r2SCAN predicts that tetragonal Sr₂Pd₄Ga₃Sn in P-4m2, #115 has an ε″ (interband, 0.5 eV) of 101, an ε″ (interband, 0.75 eV) of 51, an ε″ (interband, 1 eV) of 41, an ε″ (interband, 1.25 eV) of 28, an ε″ (interband, 1.5 eV) of 21 and an ε″ (interband, 2 eV) of 9.0.

r2SCAN predicts that Sr3Au4In2 in C2/m has an ε″ (interband, 3 eV) of 7.2 and an ε″ (interband, 5 eV) of 5.4.

r2SCAN gives monoclinic Cu₈Ga₃ in C2/m, #12 an ε″ (interband, 3 eV) of 9.6 and an ε″ (interband, 5 eV) of 8.0.

r2SCAN predicts that cubic BaCuGe in P2₁3, #198 has an ε″ (interband, 3 eV) of 11 and an ε″ (interband, 5 eV) of 6.0.